DFT results

We ran r²SCAN on K2Nb3SbO11 (space group #15) and found that its magnetic moment is 0.00 μB per formula unit.
We ran r²SCAN on K2O2 (potassium peroxide) (space group #64) and found that its magnetic moment is 0.00 μB per formula unit.